compound; space group; system; measured; functional; remark; surface energy [J/m²]
orthorhombic MgAg2; Immm, #71; (001) face, 17.7 Å thick layer; -; LDA; -; 1.41
Mg10Pd11Au2; I4/mmm; (001) surface; -; r2SCAN; -; 1.16
cubic potassium; Im-3m, #229; (111) face, 12.0 Å thick layer; K (bcc, Im-3m): mean surface energy = 0.149 J/m²; PBE; doubtful: it includes the strain energy of another functional's geometry; 0.13
AgCu2; P-3m1; (10-10) surface, 9.3 Å film; -; PBEsol; -; 1.33